Computed values

Task: estimate the r²SCAN+U+rVV10 result for CsAgFe2Br8 (P-3).
Answer: electron effective mass 18.00 electron masses

Q: What does LDA give for MgCN2 (R-3m) (-3% uniaxial strain along [11-20])?
A: The calculated smallest direct gap is 4.412 eV.

Q: What does r²SCAN with HSE06 band edges give for N on O's site in Sr2ZnWO6 (P21/c) (site 4e at 0.27 0.72 0.03) (remark: The perfect crystal gains by a distortion that a defect or a carrier set off in another calculation, so it is probably unstable at 0 K, and these numbers are for the undistorted form)?
A: The transition level above valence band (+3/+2) is 1.07 eV and the transition level below conduction band (+3/+2) is 3.51 eV.

Task: estimate the HSE06 result for MoSe3SBr (#2).
Answer: calculated least direct gap 2.11 eV and calculated band gap with spin-orbit coupling 1.86 eV

Q: What does r²SCAN give for Nb2Ge (P4/nmm) (remark: elastically unstable)?
A: The elastic constant (C11) is 197 GPa, the elastic constant (C12) is 228 GPa, the elastic constant (C13) is 105 GPa, the elastic constant (C33) is 361 GPa, the elastic constant (C44) is 58.8 GPa and the elastic constant (C66) is 160 GPa.

Task: estimate the r²SCAN result for Sc2TiN3 (Immm).
Answer: volume 11 Å³ per atom

Task: estimate the r²SCAN+rVV10 result for TaSeS (#160).
Answer: field gradient Vzz (Ta) -15.5 ×10²¹ V/m², field gradient's asymmetry (Ta) 0.00, quadrupole coupling size (Ta) 1190 MHz, highest NQR line (Ta) 255 MHz, field gradient Vzz (Se) -7.15 ×10²¹ V/m² and field gradient's asymmetry (Se) 0.00

Q: What does HSE06 give for Ba2HfSnO6 (#225)?
A: The calculated band gap is 5.9 eV.

Task: estimate the HSE06 result for K2SCl6 (#12).
Answer: calculated band gap 2.9 eV

Q: What does r²SCAN give for Ti2Ni3Al (#123)?
A: The states at the Fermi level is 0.90 per eV per atom.

Q: What does r²SCAN+U give for the (1-11) surface of MgFe(CO3)2 (P-1) (ending in 2 O over MgFeC2O2)?
A: The moment within spheres of topmost atoms (Fe) is 3.43 μB.